Computed values

According to r2SCAN, Ti12Sn3Sb [Pmmm, #47] has a N_3d(EF) of Ti in states/(eV·Ti atom) of 0.92, a N_5s(EF) of Sn in states/(eV·Sn atom) of 0.015, a N_5p(EF) of Sn in states/(eV·Sn atom) of 0.13, a N_5s(EF) of Sb in states/(eV·Sb atom) of 0.015 and a N_5p(EF) of Sb in states/(eV·Sb atom) of 0.10. At the r²SCAN+rVV10 level, CuIn2Se2S2 [C2] shows a N_3d(EF) of Cu in states/(eV·Cu atom) of 1.28, a N_5s(EF) of In in states/(eV·In atom) of 0.012, a N_5p(EF) of In in states/(eV·In atom) of 0.055, a N_4p(EF) of Se in states/(eV·Se atom) of 1.01 and a N_3p(EF) of S in states/(eV·S atom) of 0.59. According to r2SCAN, Ca2MgGa2 [C2/m, #12] has a N_3d(EF) of Ca in states/(eV·Ca atom) of 0.52, a N_4s(EF) of Ga in states/(eV·Ga atom) of 0.032 and a N_4p(EF) of Ga in states/(eV·Ga atom) of 0.97. At the r2SCAN level, Y6Co2Ag [Immm, #71] shows a N_4d(EF) of Y in states/(eV·Y atom) of 1.02, a N_3d(EF) of Co in states/(eV·Co atom) of 0.61 and a N_4d(EF) of Ag in states/(eV·Ag atom) of 0.081. According to r2SCAN, Sc8CS3 [R-3m, #166] has a N_3d(EF) of Sc in states/(eV·Sc atom) of 0.66, a N_2p(EF) of C in states/(eV·C atom) of 0.058 and a N_3p(EF) of S in states/(eV·S atom) of 0.033. According to r2SCAN, Cr2MnFeN [P4/mmm, #123] has a N_3d(EF) of Cr in states/(eV·Cr atom) of 0.67, a N_3d(EF) of Mn in states/(eV·Mn atom) of 0.18, a N_3d(EF) of Fe in states/(eV·Fe atom) of 0.59 and a N_2p(EF) of N in states/(eV·N atom) of 0.075. At the r2SCAN level, Y6GeP2Se3 [C2/m] shows a N_4d(EF) of Y in states/(eV·Y atom) of 0.48, a N_4s(EF) of Ge in states/(eV·Ge atom) of 0.002, a N_4p(EF) of Ge in states/(eV·Ge atom) of 0.13, a N_3p(EF) of P in states/(eV·P atom) of 0.061 and a N_4p(EF) of Se in states/(eV·Se atom) of 0.068. According to r2SCAN, Sr3Ag2In3 [Cmcm, #63] has a N_4d(EF) of Sr in states/(eV·Sr atom) of 0.60, a N_4d(EF) of Ag in states/(eV·Ag atom) of 0.063, a N_5s(EF) of In in states/(eV·In atom) of 0.034 and a N_5p(EF) of In in states/(eV·In atom) of 0.94. According to r2SCAN, YAu8Zn4 [I4/mmm, #139] has a N_4d(EF) of Y in states/(eV·Y atom) of 0.77, a N_5d(EF) of Au in states/(eV·Au atom) of 0.069 and a N_3d(EF) of Zn in states/(eV·Zn atom) of 0.007. According to r2SCAN, CuZnSb [F-43m, #216] has a N_3d(EF) of Cu in states/(eV·Cu atom) of 0.10, a N_3d(EF) of Zn in states/(eV·Zn atom) of 0.005, a N_5s(EF) of Sb in states/(eV·Sb atom) of 0.030 and a N_5p(EF) of Sb in states/(eV·Sb atom) of 0.37. According to r2SCAN, CaYCo4Ge4 [P4/mmm, #123] has a N_3d(EF) of Ca in states/(eV·Ca atom) of 0.26, a N_4d(EF) of Y in states/(eV·Y atom) of 0.54, a N_3d(EF) of Co in states/(eV·Co atom) of 0.51, a N_4s(EF) of Ge in states/(eV·Ge atom) of 0.024 and a N_4p(EF) of Ge in states/(eV·Ge atom) of 0.17. According to r2SCAN, Ce2NiGa12 [P4/nbm, #125] has a N_5d(EF) of Ce in states/(eV·Ce atom) of 0.29, a N_4f(EF) of Ce in states/(eV·Ce atom) of 0.71, a N_3d(EF) of Ni in states/(eV·Ni atom) of 0.21, a N_4s(EF) of Ga in states/(eV·Ga atom) of 0.041 and a N_4p(EF) of Ga in states/(eV·Ga atom) of 0.14. According to r2SCAN, LaFeSn3 [I4mm] has a N_5d(EF) of La in states/(eV·La atom) of 0.36, a N_4f(EF) of La in states/(eV·La atom) of 0.11, a N_3d(EF) of Fe in states/(eV·Fe atom) of 0.76, a N_5s(EF) of Sn in states/(eV·Sn atom) of 0.052 and a N_5p(EF) of Sn in states/(eV·Sn atom) of 0.26. According to r²SCAN+rVV10, Hg3Tl4O2 [C2/m, #12] has a N_5d(EF) of Hg in states/(eV·Hg atom) of 0.001, a N_6s(EF) of Tl in states/(eV·Tl atom) of 0.017, a N_6p(EF) of Tl in states/(eV·Tl atom) of 0.027 and a N_2p(EF) of O in states/(eV·O atom) of 0.021. At the r2SCAN level, BaLa2CuS5 [I4/mcm, #140] shows a N_5d(EF) of Ba in states/(eV·Ba atom) of 0.058, a N_5d(EF) of La in states/(eV·La atom) of 0.10, a N_4f(EF) of La in states/(eV·La atom) of 0.058, a N_3d(EF) of Cu in states/(eV·Cu atom) of 1.47 and a N_3p(EF) of S in states/(eV·S atom) of 0.62. According to r2SCAN, Pd8Zn2As [Immm, #71] has a N_4d(EF) of Pd in states/(eV·Pd atom) of 0.26, a N_3d(EF) of Zn in states/(eV·Zn atom) of 0.008, a N_4s(EF) of As in states/(eV·As atom) of 0.049 and a N_4p(EF) of As in states/(eV·As atom) of 0.46.